## K2PdPt2Se4 in Fmmm, No. 69
r²SCAN+rVV10 results
unit cell volume (Z = 4): 918.7 Å³

## MgY4Zn2Al in R-3m, No. 166
PET-OMat-S (machine-learned potential) results
unit cell volume (hexagonal axes): 581.0 Å³
number of atoms in the cell: 24

## ordered Mg0.4Cd0.4Hg0.2Te0.4Se0.6 in P1, No. 1
r²SCAN+D3(BJ)-ATM results
unit cell volume: 301.2 Å³
number of atoms in the cell: 10

## LaPd2Ga in Pnma, No. 62
r2SCAN results
unit cell volume: 318.1 Å³
number of atoms in the cell: 16